Calculated properties

With PBE, we obtain for Ba2YInSe5 (space group Cmc21) a formation energy of -1.66 eV per atom.
With HSE06, we obtain for monoclinic aluminum orthoniobate a formation energy of -2.95 eV per atom.
Calculations on Hf₃PbN (space group Pm-3m) with r2SCAN yield a formation energy of -0.57 eV per atom.
With r2SCAN, we obtain for PtZnGe (space group F-43m) a formation energy of -0.40 eV per atom.